First-principles data

compound; space group; method; calculated energy gap [eV]; experiment
Ba3Ge2O4Te3; R3m; HSE06; 2.4; band gap = 2.08 eV (trigonal)